At the r2SCAN level, Ba2Pd4In3Sn (P-4m2) shows an unscreened free-electron (Drude) plasma energy of 4.10 eV, a lowest bare plasma energy over all polarisations of 2.77 eV, an energy of the lowest-lying plasmon of 10.30 eV, a localised surface plasmon Q factor (−ε1/ε2) for 633 nm light of 1.2, a percentage of solar radiation absorbed by an opaque slab of 33 % and a daylight transmittance of a 10 nm film of 45 %. At the HSE06 level, La2ZrN2Te2 (I4/mmm, no. 139) shows a calculated Eg of 1.07 eV. At the HSE06 on a learned potential's paths level, sodium vacancy diffusion in sodium tetrachlorogallate (NaGaCl4) (P212121, no. 19) (ion charge: 1, path: the easiest) shows an E_mig of 0.57 eV. According to r2SCAN, KAuTe3 (C2/c, no. 15) has a r2SCAN-calculated gap in the absence of spin-orbit effects of 0.81 eV. At the vdW-DF2 level, Hf2Cu3 (P4/nmm, no. 129) (remark: doubtful: it includes the strain energy of another functional's geometry) shows an E_f of -0.09 eV/atom. At the r2SCAN+rVV10 level, Pd(111) grown on rhombohedral Al2O3(0001) (remark: this method failed a lab check: work of separation) shows a work per unit area to separate the interface into two free surfaces of 1.62 J/m2. At the r2SCAN level, MnRh4Sn2 (R-3m, no. 166) shows an unsigned on-site spin magnetic moment (Mn, w/ SOC) of 3.92 μB. At the r2SCAN+U level, Rb2NaUCl6 (P21/c) shows a U local moment of 2.71 μB.